Computed values

[HSE06] rhombohedral Li(O2)4 (space group #166): calculated band-gap energy = 0.00 eV
[r2SCAN+rVV10] AgGaTeSe (space group I212121), (110) surface, ending in AgGaTe2 over Se, from the bulk band edges: surface ionization potential = 5.38 eV
[r2SCAN+U] NiFeTeO6 (space group P42nm): EFG tensor eigenvalue V_zz for Te = 6.41 ×10²¹ V/m², EFG asymmetry parameter η at the Te site = 0.78
[HSE06 + spin-orbit coupling] covellite CuS (space group #194), n-type carriers: S at carrier concentration 1e+18 cm⁻³ and T = 900 K = 15 uV/K, S at carrier concentration 1e+19 cm⁻³ and T = 900 K = 15 uV/K, S at carrier concentration 1e+20 cm⁻³ and T = 900 K = 16 uV/K, S at carrier concentration 1e+21 cm⁻³ and T = 900 K = 19 uV/K